monoclinic LiTa$_{3}$O$_{8}$ [P2$_{1}$/c, No. 14] by DFT (r2SCAN) → centre wavenumber of the strongest Raman band 551 1/cm, area percentage of the strongest Raman peak 8, Raman efficiency (strongest line) 130 ×10⁻⁹ per cm per sr, Raman efficiency (total) 1500 ×10⁻⁹ per cm per sr, mean optical dielectric constant 4.69